DFT results

r2SCAN+rVV10 run on ZrRh3(100) (Pm-3m) on top of nickel antimonide (10-10) (P63/mmc), lattice match 3 finished: work of separation per unit area = 3.14 J m-2, minimum atom–atom distance between film and substrate = 2.51 angstrom, ΔΦ (ZrRh3 relative to NiSb) = 0.00879 eV
r2SCAN+rVV10 run on dinickel silicide (001) (Pnma) on top of BaAg2(011) (Imma) finished: work of separation per unit area = 2.06 J m-2, minimum atom–atom distance between film and substrate = 2.55 angstrom, ΔΦ (Ni2Si relative to BaAg2) = 2.36 eV
r2SCAN+rVV10 run on rhodium trifluoride (0001) (R-3c) on top of arsenic pentoxide (101) (P212121) finished: work of separation per unit area = 1.55 J m-2, minimum atom–atom distance between film and substrate = 1.79 angstrom, interfacial dipole = 1.19 eV
r2SCAN+rVV10 run on ferric oxide (10-11) (R-3c) on top of strontium polonide (100) (Fm-3m) finished: work of separation per unit area = 0.83 J m-2, minimum atom–atom distance between film and substrate = 2.44 angstrom, interfacial dipole = 0.90 eV